Calculations on Sn substituting for Sc in Ra2ScCuO4 (space group P4/mmm) (1 in 4) with HSE06 (remark: doubtful) yield a total spin magnetic moment of the cell of 0.250 Bohr magnetons and a largest local spin magnetic moment μ_spin of 0.005 Bohr magnetons.

Calculations on the Ir_Mg defect in MgSiO₃ ilmenite (site fraction 1/14) with AK13 yield a total spin magnetic moment of the cell of 0.998 Bohr magnetons.